Computed values

CrB-type scandium monosilicide by OFR2 => unit cell volume 143.0 Å³, number of formula units Z 4, volume per atom 17.88 Å³
PH3S (R3m, No. 160) by r²SCAN+D4 => unit cell volume (hexagonal axes, Z = 3) 197.0 Å³
CsAuC2 (P42/mmc, No. 131) by PBEsol => unit cell volume (Z = 2) 234.8 Å³
La2PdNiGa4 (Amm2, No. 38) by PBEsol => unit cell volume 319.1 Å³, number of atoms in the cell 16
GaY2Ag (Fm-3m, No. 225) by LDA => unit cell volume (16 atoms) 350.2 Å³
Sb2SSe2 (Cm, No. 8) by rVV10 => unit cell volume (10 atoms) 271.7 Å³
Ba2LuPO6 (Fm-3m, No. 225) by PBEsol => unit cell volume 496.8 Å³, number of formula units Z 4, volume per atom 12.42 Å³
BaTl (Pm-3m, No. 221) by HSE06 => unit cell volume (Z = 1) 78.80 Å³
Ni2GeSi (Pmn21, No. 31) by vdW-DF-C09 => unit cell volume 101.5 Å³, number of formula units Z 2
SnNi3Ge2 (P6/mmm, No. 191) by MS0 => unit cell volume (6 atoms) 86.71 Å³
ScGa3O6 (Cm, No. 8) by GFN1-xTB (tight binding) => unit cell volume (20 atoms) 206.7 Å³
NaAgAu2F8 (I422) by PBEsol+D3(BJ) => unit cell volume (24 atoms) 329.1 Å³
Ag3SbS4 (I-42m) by r2SCAN => unit cell volume 388.0 Å³, number of formula units Z 2, volume per atom 24.25 Å³
Tl2InH3F6 (C2/m, No. 12) by PBEsol => unit cell volume (24 atoms) 456.7 Å³
C6H18CoHgN4Sb2Se5 (P-1) by r²SCAN+rVV10 => unit cell volume 913.2 Å³, number of formula units Z 2
Zr2Te (C2/m, No. 12) by r²SCAN+rVV10 => unit cell volume 596.2 Å³, number of formula units Z 8, volume per atom 24.84 Å³
LuWO4 (C2/c) by r2SCAN => unit cell volume 282.4 Å³, number of formula units Z 4
LaV3O9 (P63/m, No. 176) by r2SCAN => unit cell volume 429.5 Å³, number of formula units Z 2, volume per atom 16.52 Å³
PdNi2 (P-3m1) by PBEsol => unit cell volume (3 atoms) 36.11 Å³
Ba2SrAg3Sb3 (P6322, No. 182) by r²SCAN+rVV10 => unit cell volume (18 atoms) 543.2 Å³
ordered InP0.2As0.8 (I4/mmm, No. 139) by LDA => unit cell volume 437.3 Å³, number of atoms in the cell 20
HfSn2S6 (R-3, No. 148) by optB88-vdW => unit cell volume (hexagonal axes, Z = 3) 630.3 Å³, volume per atom 23.34 Å³
Bi3SbTe6 (R3m, No. 160) by PBE+D3(BJ) => unit cell volume (hexagonal axes) 992.2 Å³, number of atoms in the cell 30
NiZn4 (I4/mmm, No. 139) by PBEsol => unit cell volume 157.9 Å³, number of atoms in the cell 10, volume per atom 15.79 Å³
AgSn (P63/mmc, No. 194) by LDA => unit cell volume (4 atoms) 87.83 Å³
yttrium dodecaboride (YB12) (Fm-3m, No. 225) by r2SCAN => unit cell volume (52 atoms) 420.2 Å³, volume per atom 8.080 Å³
KCu3O(SO4)2Cl (Pnma, No. 62) by r2SCAN => unit cell volume (Z = 4) 887.0 Å³
CrVP2 (Imm2, No. 44) by rVV10 => unit cell volume (8 atoms) 104.7 Å³
Li2ZnGe (F-43m) by vdW-DF2 => unit cell volume 257.6 Å³, number of atoms in the cell 16, volume per atom 16.10 Å³
chromium(III) oxychloride (CrOCl) (Pmmn, No. 59) by r²SCANh => unit cell volume 98.64 Å³, number of formula units Z 2
15R-ZnS (R3m) by PET-OMat-S (machine-learned potential) => unit cell volume (hexagonal axes, Z = 15) 606.5 Å³
Sc5Tl6 (Immm, No. 71) by r2SCAN => unit cell volume (22 atoms) 535.7 Å³